Calculations on a random solid solution of IrAs1.5P1.5 (Im-3) with HSE yield a band gap from the valence band maximum to the conduction band edge at P of 0.88 eV and a band gap from the valence band maximum to the conduction band edge at H of 1.17 eV.

Calculations on Sc2In3 (P4/m) with r²SCAN yield a scandium electric field gradient (Vzz) of -1.19 ×10²¹ V/m², a quadrupole asymmetry parameter for scandium of 0.07, a magnitude of the Sc quadrupole coupling constant of 6.31 MHz and a highest ν_NQR(Sc) of 1.35 MHz.

Calculations on Y3MgRu2 (P4/mmm) with r²SCAN yield a bulk modulus of 68 GPa.

With DD-RSH-CAM, we obtain for O vacancy in BaZn3V2O8(OH)2 (R-3m) (site 18h at 0.16 0.84 0.56) (remark: By its imaginary polar vibration the perfect crystal would distort at 0 K, and these numbers are for the undistorted form) a (1+/2+) thermodynamic transition level above the valence band edge of 3.45 eV.

Calculations on Ag2Cu5 (I4/mmm) with GGA-PBEsol yield an average DOS within approximately ±0.2 eV of the Fermi level of 0.296 states/eV per atom.

With HSE, we obtain for the (110) facet of Hf2ZrTaSi2 (Fmm2) (4.5 Å thick) a work function of 3.77 eV.

Calculations on a neutral Cu vacancy in BaCuIn2 (Cmcm) (Cu-rich) with r²SCAN yield a ΔEf of 0.40 eV.

With r2SCAN with HSE06 band edges, we obtain for P-site C in Be2SnGeP4 (I-4) (in the growth environment that most promotes this defect) a ΔEf(q = 0) with the Fermi energy at the VBM of 2.86 eV and a ΔEf(q = -1) with the Fermi energy at the VBM of 2.90 eV.